Computed values

According to DFT (r2SCAN), Cr2CeB6 (Immm, no. 71) has an occupation n_2p per B atom of 2.4 and a barycentre of the filled part of the B 2p band referenced to the Fermi energy of -4.92 eV.
At the DFT (r2SCAN) level, Zn7PdLa2 (P-4m2, no. 115) shows an occupation n_5d per La atom of 2.7, a barycentre of the filled part of the La 5d band referenced to the Fermi energy of -1.97 eV, an occupation n_4f per La atom of 0.2, a barycentre of the filled part of the La 4f band referenced to the Fermi energy of -1.45 eV, an occupation n_4d per Pd atom of 9.5 and a barycentre of the filled part of the Pd 4d band referenced to the Fermi energy of -3.14 eV.
At the DFT (r2SCAN) level, TbScGe (I4/mmm) shows an occupation n_5d per Tb atom of 2.1, a barycentre of the filled part of the Tb 5d band referenced to the Fermi energy of -1.77 eV, an occupation n_3d per Sc atom of 1.8, a barycentre of the filled part of the Sc 3d band referenced to the Fermi energy of -1.53 eV, an occupation n_4s per Ge atom of 1.4 and a barycentre of the filled part of the Ge 4s band referenced to the Fermi energy of -8.47 eV.
At the DFT (r2SCAN) level, Sn2Au4Ca3 (C2/m, no. 12) shows an occupation n_5d per Au atom of 9.7, a barycentre of the filled part of the Au 5d band referenced to the Fermi energy of -4.70 eV, an occupation n_5s per Sn atom of 1.7, a barycentre of the filled part of the Sn 5s band referenced to the Fermi energy of -7.44 eV, an occupation n_5p per Sn atom of 3.5 and a barycentre of the filled part of the Sn 5p band referenced to the Fermi energy of -2.70 eV.
According to DFT (r2SCAN), Zn2Ag2La (I4/mmm, no. 139) has an occupation n_5d per La atom of 2.4, a barycentre of the filled part of the La 5d band referenced to the Fermi energy of -2.02 eV, an occupation n_4f per La atom of 0.2, a barycentre of the filled part of the La 4f band referenced to the Fermi energy of -1.41 eV, an occupation n_4d per Ag atom of 9.8 and a barycentre of the filled part of the Ag 4d band referenced to the Fermi energy of -5.27 eV.
According to DFT (r2SCAN), Cr4TiHf (F-43m, no. 216) has an occupation n_5d per Hf atom of 3.1, a barycentre of the filled part of the Hf 5d band referenced to the Fermi energy of -1.77 eV, an occupation n_3d per Ti atom of 2.8, a barycentre of the filled part of the Ti 3d band referenced to the Fermi energy of -1.33 eV, an occupation n_3d per Cr atom of 5.2 and a barycentre of the filled part of the Cr 3d band referenced to the Fermi energy of -1.67 eV.
At the DFT (r2SCAN) level, RhHfSc (P4/nmm, no. 129) shows an occupation n_3d per Sc atom of 1.8, a barycentre of the filled part of the Sc 3d band referenced to the Fermi energy of -1.73 eV, an occupation n_5d per Hf atom of 3.0, a barycentre of the filled part of the Hf 5d band referenced to the Fermi energy of -1.99 eV, an occupation n_4d per Rh atom of 8.4 and a barycentre of the filled part of the Rh 4d band referenced to the Fermi energy of -3.05 eV.
According to DFT (r2SCAN), Nb2ZrC2 (Immm, no. 71) has an occupation n_4d per Zr atom of 2.9, a barycentre of the filled part of the Zr 4d band referenced to the Fermi energy of -2.63 eV, an occupation n_4d per Nb atom of 4.0, a barycentre of the filled part of the Nb 4d band referenced to the Fermi energy of -3.05 eV, an occupation n_2p per C atom of 3.2 and a barycentre of the filled part of the C 2p band referenced to the Fermi energy of -3.92 eV.
According to r2SCAN+rVV10, C12H9Br3N2Zn (P-1, no. 2) has an occupation n_2p per N atom of 3.6, a centre of gravity of the occupied N 2p states with respect to the top of the valence band of -4.92 eV, an occupation n_1s per H atom of 0.7, a centre of gravity of the occupied H 1s states with respect to the top of the valence band of -5.94 eV, an occupation n_3d per Zn atom of 10 and a centre of gravity of the occupied Zn 3d states with respect to the top of the valence band of -5.31 eV.
At the DFT (r2SCAN) level, AlCuNiLa (R3m, no. 160) shows an occupation n_5d per La atom of 2.2, a barycentre of the filled part of the La 5d band referenced to the Fermi energy of -2.24 eV, an occupation n_4f per La atom of 0.2, a barycentre of the filled part of the La 4f band referenced to the Fermi energy of -1.77 eV, an occupation n_3d per Ni atom of 8.9 and a barycentre of the filled part of the Ni 3d band referenced to the Fermi energy of -1.85 eV.
At the r2SCAN+U level, PbCu2Te2O6Cl2 (P21, no. 4) shows an occupation n_5s per Te atom of 1.4, a centre of gravity of the occupied Te 5s states with respect to the top of the valence band of -8.46 eV, an occupation n_5p per Te atom of 1.9, a centre of gravity of the occupied Te 5p states with respect to the top of the valence band of -4.32 eV, an occupation n_3p per Cl atom of 5.6 and a centre of gravity of the occupied Cl 3p states with respect to the top of the valence band of -1.83 eV.
At the DFT (r2SCAN) level, Ga2Ba2Ge2P (C2/m, no. 12) shows an occupation n_5p per Ba atom of 5.9, a barycentre of the filled part of the Ba 5p band referenced to the Fermi energy of -14.08 eV, an occupation n_4s per Ga atom of 1.3, a barycentre of the filled part of the Ga 4s band referenced to the Fermi energy of -6.48 eV, an occupation n_4p per Ga atom of 2.1 and an occupation n_4s per Ge atom of 1.5.
At the DFT (r2SCAN) level, CaAg2Ge (Cm) shows an occupation n_4d per Ag atom of 9.8, a barycentre of the filled part of the Ag 4d band referenced to the Fermi energy of -5.03 eV, an occupation n_4s per Ge atom of 1.6, a barycentre of the filled part of the Ge 4s band referenced to the Fermi energy of -8.52 eV, an occupation n_4p per Ge atom of 3.5 and a barycentre of the filled part of the Ge 4p band referenced to the Fermi energy of -2.79 eV.
At the DFT (r2SCAN) level, CaLa3Ru (Pmmm) shows an occupation n_5d per La atom of 2.2, a barycentre of the filled part of the La 5d band referenced to the Fermi energy of -1.48 eV, an occupation n_4f per La atom of 0.2, a barycentre of the filled part of the La 4f band referenced to the Fermi energy of -1.66 eV, an occupation n_4d per Ru atom of 7.4 and a barycentre of the filled part of the Ru 4d band referenced to the Fermi energy of -2.29 eV.
At the DFT (r2SCAN) level, Cu2Rh7Sr3 (R-3m, no. 166) shows an occupation n_4d per Rh atom of 8.5, a barycentre of the filled part of the Rh 4d band referenced to the Fermi energy of -2.07 eV, an occupation n_3d per Cu atom of 9.7 and a barycentre of the filled part of the Cu 3d band referenced to the Fermi energy of -2.67 eV.
At the r2SCAN+rVV10 level, HfCe3K3S8 (R-3m, no. 166) shows an occupation n_3p per S atom of 4.8 and a centre of gravity of the occupied S 3p states with respect to the top of the valence band of -3.23 eV.